Computed values

## Bi₄SnSe₄ (bismuth tin selenide) (C2/m)
GFN1-xTB (tight binding) results
remark: without LO-TO splitting
maximum zone-center phonon frequency (no LO-TO splitting): 183 cm⁻¹

## ScTi4Al5 (P4/mmm), on the lattice of ScTi4In5
r2SCAN results
electronic density of states near the Fermi level (within about 0.2 eV): 0.760 states/eV per atom
near-E_F spin polarization: -9.48 %
maximum atom-resolved spin moment: 0.614 μB

## intermetallic ScHf₂Al₂ (P4/mbm)
r2SCAN results
average net Bader charge per Sc atom: 1.35 e
average net Bader charge per Hf atom: 0.58 e
average net Bader charge per Al atom: -1.26 e

## SrZnC₂O₆ (R-3), +1.5% biaxial strain in the (10-10) plane, other dimensions held
PBEsol results
calculated E_gap: 3.90 eV